Formula, Symmetry, Functional, Elastic constant C11 [GPa], Elastic constant C12 [GPa], Elastic constant C13 [GPa], Elastic constant C33 [GPa], Elastic constant C44 [GPa], Elastic constant C66 [GPa]
CaZrIr4Si4, P4/mmm, DFT-r2SCAN, 335, 144, 106, 308, 95.3, 154